Simulation summary

Cd2InSbO6 (R3) | r2SCAN meta-GGA | volume of the conventional unit cell (hexagonal axes, 30 atoms): 377.7 Å³
CuGe3Sr (I4mm, no. 107) | rev-vdW-DF2 | cell volume: 210.0 Å³ | number of formula units Z: 2
AlGaIn2O6 (R3, no. 146) | DFT-LDA | conventional cell volume (hexagonal axes): 318.3 Å³ | number of atoms in the cell: 30
Na2NbO4Rb (I-42m, no. 121) | r2SCAN meta-GGA | unit cell volume: 268.0 Å³ | number of atoms in the cell: 16